- PbSn₄S₅ (lead tin sulfide) (space group I4/mmm): vdW-DF volume of the unit cell (20 atoms) 552.9 Å³, volume per atom 27.65 Å³
- AgAl₉P₄Se₈ (space group C2): DFT (r2SCAN) volume of the unit cell (Z = 2) 1020 Å³